Crystal & Symmetry & Method & Volume of the conventional unit cell (hexagonal axes, Z = 3) [Å³] \\
\hline
KSr4 & R-3m, no. 166 & DFT-r2SCAN & 885.2 \\